DFT results

- Dy$_2$Mo$_3$O$_{10}$(SeO$_3$)$_2$·H$_2$O (P2$_1$/m): r2SCAN shifted to the HSE06 gap n (λ = 589 nm, E at 4° to a) 2.06, refractive index n$_b$ at 589 nm 2.17, refractive index approximately perpendicular to (001) at a wavelength of 589 nm 2.20
- Ba$_7$Ir$_6$O$_{19}$ (C2/m), Ba/Ir site exchange, charge: 0: r²SCAN (remark: ends as another defect, in which an exchanged atom lies far from the site that it was given) total energy change on exchanging the positions of two nearby atoms 5.72 eV
- B$_4$Cl$_5$La$_4$ (C2/m): r²SCAN real part of the dielectric function at 633 nm 7.1, imaginary permittivity ε″ at 633 nm 2.6
- rocksalt lanthanum phosphide (Fm-3m), native La interstitial (La$_{\mathrm{i}}$): HSE (remark: further charges may be stable) (+3/+2) charge transition level above the VBM 0.13 eV, (+3/+2) charge transition level below the CBM 0.00 eV, (+2/+1) charge transition level above the VBM 0.13 eV, (+2/+1) charge transition level below the CBM 0.00 eV, (+1/0) charge transition level above the VBM 0.13 eV, donor ionization energy (+1/0) 0.00 eV
- Ba$_2$BiO$_6$Sb (R-3), substitutional Pb on the Bi site (Pb$_{\mathrm{Bi}}$): r2SCAN with HSE06 band edges (+1/-1) charge transition level above the VBM 1.03 eV, (+1/-1) charge transition level below the CBM 1.84 eV
- MgHg2Te3 (P-3m1): SCAN+rVV10 E$_f$ -0.27 eV per atom
- Al$_2$GeH$_2$O$_6$ (C2/c): r²SCAN rms atomic displacement of aluminum per Cartesian direction at 0 K 0.043 Å, rms atomic displacement of germanium per Cartesian direction at 0 K 0.033 Å, rms atomic displacement of oxygen per Cartesian direction at 0 K 0.052 Å, rms atomic displacement of hydrogen per Cartesian direction at 0 K 0.145 Å
- Ba2CoB2O6 (C2/m), (100) surface, 8.3 Å film: HSE (remark: not the ground state) largest single-site spin moment (m$_{max}$) 2.690 μ_B